Simulation summary

Cr1 Hg1 O6 Pb2 [P-1]; DFT (r2SCAN); band gap Eg neglecting spin-orbit coupling (r2SCAN): 1.99 eV
Cd1 Te1 [I4/m]; DFT (r2SCAN); band gap Eg neglecting spin-orbit coupling (r2SCAN): 1.31 eV [experiment: Cd1 Te1 (F-43m): band gap 1.44 eV (298 K)]
C17H13BF2N2O [P-1]; DFT (r2SCAN); band gap Eg neglecting spin-orbit coupling (r2SCAN): 1.93 eV
As1 Cu1 F6 [P-31c]; DFT (r2SCAN); band gap Eg neglecting spin-orbit coupling (r2SCAN): 0.15 eV
Ca1 S7 Y4 [Cm]; DFT (r2SCAN); band gap Eg neglecting spin-orbit coupling (r2SCAN): 1.44 eV
As1 Fr1 Se3 [P2₁]; DFT (r2SCAN); band gap Eg neglecting spin-orbit coupling (r2SCAN): 1.67 eV
C10H12N4O2SZn [P-1]; DFT (r2SCAN); band gap Eg neglecting spin-orbit coupling (r2SCAN): 2.19 eV
C16H16Cl2GaNO3 [P-1]; DFT (r2SCAN); band gap Eg neglecting spin-orbit coupling (r2SCAN): 1.85 eV
MgSeF6 [P21/c]; DFT (r2SCAN); band gap Eg neglecting spin-orbit coupling (r2SCAN): 4.97 eV
F6 Ti1 Zn1 [Fm-3m]; DFT (r2SCAN); band gap Eg neglecting spin-orbit coupling (r2SCAN): 4.74 eV
C₁₃H₁₆FNO [P2₁]; DFT (r2SCAN); band gap Eg neglecting spin-orbit coupling (r2SCAN): 3.88 eV
Rb3CdH5 [I4/mcm]; DFT (r2SCAN); band gap Eg neglecting spin-orbit coupling (r2SCAN): 3.58 eV